Simulation summary

Calculations on Al2 Co3 W1 (P4/mmm, No. 123) with DFT-PBEsol yield a unit-cell volume (6 atoms) of 70.07 Å³ and a volume per atom of 11.68 Å³.

Calculations on Ge3Al5 (Cmmm) with SCAN yield a unit-cell volume of 271.1 Å³, a number of atoms in the cell of 16 and a volume per atom of 16.94 Å³.